Simulation summary

Compound; Space group; Functional; Mean linear thermal expansion at 300 K in the full quasi-harmonic approximation by PBEsol [10⁻⁶/K]
ErSi; No. 63; PBEsol, fully quasi-harmonic; 9.4